Simulation summary

r2SCAN with HSE06 band edges run on orthorhombic CaZr2TeO8 (space group Cmmm), antisite Zr on the Te sublattice (Zr_Te) (remark: further charges may be stable) finished: transition level above valence band (-1/-2) = 1.12 eV, transition level below conduction band (-1/-2) = 2.82 eV
r2SCAN run on cubic ScMnPd2 (space group Fm-3m) finished: nearest neighbours (Mn–Pd) = 2.77 Å, nearest neighbours (Sc–Pd) = 2.77 Å
r2SCAN run on trigonal CoRhIr (space group P3m1) finished: field gradient Vzz (Co) = -2.00 ×10²¹ V/m², field gradient's asymmetry (Co) = 0.00, quadrupole coupling size (Co) = 20.4 MHz, highest NQR line (Co) = 4.36 MHz, field gradient Vzz (Rh) = -1.74 ×10²¹ V/m², field gradient's asymmetry (Rh) = 0.00
r2SCAN+U+rVV10 run on monoclinic LiWBr6 (space group C2/m) finished: sizes of spin moments (with spin-orbit coupling, W) = 0.74 μB
r2SCAN run on cubic LaMgRh4 (space group F-43m) finished: permittivity at 633 nm (ε1) = -9.3, permittivity at 633 nm (ε2) = 20
Boltzmann equation in r2SCAN run on hexagonal yttrium oxide sulfide (space group P-3m1) finished: share of the lattice thermal conductivity that is tunnelling between modes at 300 K by the Boltzmann equation in r2SCAN = 0.78 %, ratio of the lattice thermal conductivity in r2SCAN at 300 K in the best direction to that in the worst = 1.4, lattice thermal conductivity in r2SCAN at 300 K in the worst direction = 12.54 W/(m K), mean width of the phonons, as a share of their frequency, in r2SCAN at 300 K = 1.1 %, mean lattice thermal conductivity at 300 K by the Boltzmann equation in r2SCAN = 15.86 W/(m K)
r2SCAN+U run on tetragonal Li2PuCl6 (space group P42/mnm) finished: other spins edge below the valence band top = 0.04 eV, other spins edge above the conduction band bottom = 1.05 eV
r2SCAN run on MgZn7S5Se3 (space group Cm), neutral Zn vacancy (site 1 of 7), 32-atom cell (remark: doubtful: the moment doesn't fit the electron count, so bands are partly filled on this k-mesh) finished: net spin moment of the cell = 1.111 μB, largest spin moment on one atom = 0.229 μB
HSE06 run on tetragonal BaRhGe3 (space group I4mm), (100) facet, slab thickness = 11.3 Å finished: work function = 3.55 eV
r2SCAN run on Cu3Au-type Ni3Sn, +1.6% axial strain along [001] at fixed cross-section finished: density of states within about 0.2 eV of the Fermi level = 0.677 states/eV per atom, mean Fermi velocity = 1.482 10⁵ m/s, energy relative to the unstrained cell = 2.635 meV/atom, uniaxial stress, positive in tension = 4.171 GPa
r2SCAN run on tetragonal Y2Ir5InSi2 (space group P4/mbm) finished: electrons per atom (filled shells, Y 4d) = 2.1, band centre from the Fermi level (filled shells, Y 4d) = -3.44 eV, electrons per atom (filled shells, Ir 5d) = 8.1, band centre from the Fermi level (filled shells, Ir 5d) = -3.20 eV, electrons per atom (filled shells, In 5s) = 1.1, band centre from the Fermi level (filled shells, In 5s) = -6.74 eV
HSE06 run on monoclinic ZrO2 (space group P21/c), N on O's site next to Ti on Zr's site finished: transition level above valence band (-1/-2) = 4.09 eV, transition level below conduction band (-1/-2) = 1.11 eV
r2SCAN run on orthorhombic Ba4GaSbO8 (space group Cmmm) finished: rms displacement at 298 K (Ba, a) = 0.084 Å, rms displacement at 298 K (Ba, b) = 0.073 Å, rms displacement at 298 K (Ba, c) = 0.083 Å, rms displacement at 298 K (Ga, a) = 0.083 Å, rms displacement at 298 K (Ga, b) = 0.065 Å, rms displacement at 298 K (Ga, c) = 0.082 Å
PBEsol run on Ni2Sn2Sb (space group P-1), Bi substituting for Sb, 1 in 6 finished: substitution energy = 0.45 eV
PBEsol run on hexagonal CaHgSn (space group P63mc), (11-20) facet, slab thickness = 9.6 Å finished: surface ionization energy = 3.29 eV
r2SCAN+rVV10 run on glassy 65TeO2–15Li2O–20ZnO (mol%) (remark: a learned potential made the glass) finished: mean Born charge (Li) = 1.13 e, mean Born charge (O) = -1.96 e, mean Born charge (Te) = 3.74 e, mean Born charge (Zn) = 2.29 e
r2SCAN run on tetragonal AlPSe4 (space group I-4) finished: formation energy = -0.48 eV per atom
r2SCAN run on Cu2HgGeSe2Te2 (space group C2), Cl substituting for Te, 1 in 8 finished: density of states within about 0.4 eV of the Fermi level = 0.300 states/eV per atom
r2SCAN run on orthorhombic Mg8IrZn2 (space group Imm2) finished: states at the Fermi level = 0.34 per eV per atom
r2SCAN with spin–orbit coupling run on monoclinic Y5O4(SeO3)2Cl3 (space group C2/m) finished: valence spin splitting = 0.00 meV, valence spin splitting coefficient α = 0.00 eV Å, conduction spin splitting = 0.00 meV, conduction spin splitting coefficient α = 0.00 eV Å
r2SCAN run on monoclinic YCu11Al (space group C2/m) finished: nearest neighbours (Cu–Al) = 2.40 Å, nearest neighbours (Cu–Cu) = 2.40 Å, nearest neighbours (Y–Cu) = 3.00 Å
r2SCAN run on rhombohedral YMg2Pd4Zn (space group R-3m) finished: states at the Fermi level = 0.42 per eV per atom
r2SCAN run on monoclinic SrPdSn (space group C2/m) finished: interband ε2 (3 eV) = 6.3, interband ε2 (5 eV) = 6.3
r2SCAN run on orthorhombic Ni5RhPt6 (space group Immm) finished: magnetisation = 0.55 T, spin polarisation at Fermi level = -49 %